Calculated properties

orthorhombic Ru2 Sc7 Se2 (Imm2)
functional: r²SCAN
density: 5.05 g/cm3

orthorhombic F1 Tl1 (Cmcm)
functional: HSE
remark: doubtful: it includes the strain energy of another functional's geometry
ΔH_f: -1.73 eV atom⁻¹
experiment: F1 Tl1 (Pbcm): formation enthalpy = -325 kJ/mol (298 K)

monoclinic Lu2 Nb1 O8 Ta1 (C2)
functional: HSE
calculated band gap: 5.34 eV

orthorhombic Cs1 Mg1 S3 Sc1 (Cmcm)
functional: HSE
calculated smallest direct band-gap energy E_g,dir: 3.54 eV
calculated band gap including spin-orbit coupling: 3.28 eV